Calculated properties

magnesium metaphosphate (space group No. 162) | MS-PBEl | electron effective mass: 0.44 m_e
C₄H₅BrN₂O (space group No. 2), biaxial ε∥ = -3%, (001) plane | TASK (remark: doubtful) | electron effective mass: 3.32 m_e